DFT (r2SCAN) run on Y4CTeSe2 (P2/m, #10) finished: average Bader volume of Y = 15.9 Å³, average Bader volume of C = 23.6 Å³, average Bader volume of Te = 36.4 Å³, average Bader volume of Se = 33.0 Å³
r2SCAN+rVV10 and r2SCAN run on ZrSeS (P3m1, #156) finished: frequency of the most intense IR-active phonon = 123 1/cm, IR intensity of the most intense mode = 1311 km/mol, total infrared absorption intensity = 2168 km/mol, largest ωLO among the polar modes = 326 1/cm